Calculated properties

Formula; Symmetry; Functional; Result
CoAgSrF6; No. 102; r2SCAN+U; "Vzz(Ag) -4.07 ×10²¹ V/m²; asymmetry parameter of the electric field gradient at Ag 0.72; Vzz(Sr) 5.34 ×10²¹ V/m²; asymmetry parameter of the electric field gradient at Sr 0.55; unsigned quadrupole coupling constant (QCC) of Sr 39.4 MHz; highest NQR transition frequency for Sr 6.40 MHz"
InNiLa; No. 12; r²SCAN; "Vzz(La) -4.86 ×10²¹ V/m²; asymmetry parameter of the electric field gradient at La 0.83; unsigned quadrupole coupling constant (QCC) of La 24.2 MHz; highest NQR transition frequency for La 4.80 MHz; Vzz(Ni) 10.2 ×10²¹ V/m²; asymmetry parameter of the electric field gradient at Ni 0.24"
Zr2Sr2Sb2OF2; No. 139; r²SCAN; "Vzz(Sr) 3.40 ×10²¹ V/m²; asymmetry parameter of the electric field gradient at Sr 0.10; unsigned quadrupole coupling constant (QCC) of Sr 25.1 MHz; highest NQR transition frequency for Sr 4.18 MHz; Vzz(Zr) 13.0 ×10²¹ V/m²; asymmetry parameter of the electric field gradient at Zr 0.33"
AlCo6Si; No. 123; r²SCAN; "Vzz(Al) -0.15 ×10²¹ V/m²; asymmetry parameter of the electric field gradient at Al 0.00; unsigned quadrupole coupling constant (QCC) of Al 0.544 MHz; highest NQR transition frequency for Al 0.163 MHz; Vzz(Si) 0.23 ×10²¹ V/m²; asymmetry parameter of the electric field gradient at Si 0.00"
MgSb; No. 62; r2SCAN+rVV10; "Vzz(Mg) 1.19 ×10²¹ V/m²; asymmetry parameter of the electric field gradient at Mg 0.56; unsigned quadrupole coupling constant (QCC) of Mg 5.73 MHz; highest NQR transition frequency for Mg 1.63 MHz; Vzz(Sb) 39.2 ×10²¹ V/m²; asymmetry parameter of the electric field gradient at Sb 0.26"
In3PdMg3; No. 194; r²SCAN; "Vzz(Mg) 1.61 ×10²¹ V/m²; asymmetry parameter of the electric field gradient at Mg 0.12; unsigned quadrupole coupling constant (QCC) of Mg 7.73 MHz; highest NQR transition frequency for Mg 2.31 MHz; Vzz(In) 2.47 ×10²¹ V/m²; asymmetry parameter of the electric field gradient at In 0.59"
CaLa2Zn8; Immm; r²SCAN; "Vzz(Ca) -1.22 ×10²¹ V/m²; asymmetry parameter of the electric field gradient at Ca 0.83; unsigned quadrupole coupling constant (QCC) of Ca 1.20 MHz; highest NQR transition frequency for Ca 0.239 MHz; Vzz(La) -6.15 ×10²¹ V/m²; asymmetry parameter of the electric field gradient at La 0.81"
SrMg2InSi; I4mm; r²SCAN; "Vzz(Si) 2.08 ×10²¹ V/m²; asymmetry parameter of the electric field gradient at Si 0.00"